Calculated properties

optB88-vdW predicts that tetragonal chromium germanide Cr5Ge3 in I4/mcm, No. 140 has a unit cell volume of 414.4 Å³ and a number of atoms in the cell of 32.